First-principles data

crystal & symmetry & case & functional & direction-averaged surface stress (tensile positive) [N/m] \\
\hline
strontium magnesium silicide (SrMg3Si3) & Cmcm & (110) face, terminated by Sr over Mg & r²SCAN & 0.5 \\
intermetallic CoRu & Pmma & (001) face, terminated by Co over Ru & r²SCAN & 1.4 \\
intermetallic SrMg4Ga2 & Cmmm & (010) face, terminated by 2 Mg over Ga & r²SCAN & 0.1 \\
palladium silicide (Pd2Si) & P4/nmm & (100) face, terminated by Pd2Si over Pd2Si & r²SCAN & 0.4 \\
Cs2Li3GaO4 & Ibam & (001) surface, ending in half a plane of Cs over 2 O & r²SCAN & 0.8 \\
intermetallic LaCuIn & P-62m & (10-10) face, terminated by La over Cu & r²SCAN & 0.8 \\
TiW7 & P4/mmm & (101) surface, ending in half a plane of TiW over 2 W & r²SCAN & 2.4 \\
NaCl-type InAs & - & (100) face, terminated by InAs over InAs & r²SCAN & 1.0 \\